Calculated properties

| formula | symmetry | method | remark | lowest phonon frequency ω_min (imaginary shown as negative) [1/cm] | frequency of the highest phonon mode [1/cm] | highest zone-center longitudinal optical phonon frequency [1/cm] |
|---|---|---|---|---|---|---|
| sodium cadmium sulfate (Na2Cd(SO4)2) | C2/c, no. 15 | r²SCAN | has imaginary modes | -62 | 1215 | 1215 |
| SrYCoO4 | Aem2, no. 39 | r²SCAN+U | has imaginary modes | -29 | 800 | 795 |